DFT results

* monoclinic CsSrNbO$_4$ [No. 11]: r2SCAN meta-GGA convex hull distance ΔE$_{hull}$ 76 meV per atom, cohesive energy (E$_{coh}$) 5.71 eV/atom, mass density 4.01 g/cc
* rhombohedral Na$_3$Li$_3$MnI$_8$ [No. 166]: r2SCAN+U+rVV10 convex hull distance ΔE$_{hull}$ 9 meV per atom, mass density 4.15 g/cc, DFT+SOC formation energy -1.280 eV/atom
* orthorhombic Na$_2$MgCl$_4$ [No. 55]: r2SCAN meta-GGA convex hull distance ΔE$_{hull}$ 8 meV per atom, cohesive energy (E$_{coh}$) 3.42 eV/atom, mass density 2.27 g/cc
* orthorhombic Cs$_2$NaCl$_3$ [No. 63]: r2SCAN+rVV10 convex hull distance ΔE$_{hull}$ 50 meV per atom, cohesive energy (E$_{coh}$) 3.33 eV/atom, mass density 3.25 g/cc